First-principles data

crystal  space group  system  method  result
rhombohedral Sc3RhO6  R-3, #148  at 600 K  r2SCAN  median mean free path of heat carriers 29 nm; median phonon group velocity (heat-carrying modes) 3.8 km/s; thermal-conductivity-weighted median phonon lifetime 6.9 ps
RhInGa2  Cmcm  -  r2SCAN  Bader partial charge averaged over Rh sites -0.98 e; Bader partial charge averaged over In sites 0.56 e; Bader partial charge averaged over Ga sites 0.21 e